Calculated properties

formula  space group  functional  mean atomic volume [A^3/atom]
CoRh2  P4/nmm  DFT (r2SCAN)  13